Calculated properties

At the r²SCAN level, monoclinic Cu8Ga3 intermetallic (C2/m, no. 12) shows an energy of formation of -0.10 eV/atom.